Simulation summary

r2SCAN + spin-orbit coupling run on orthorhombic Ag₈SiSe₆ (space group Pmn2₁, orthorhombic) finished: SOC-induced valence-band spin splitting = 67 meV, CB spin splitting = 0.00 meV, spin-splitting parameter α of the conduction band = 0.20 eV Å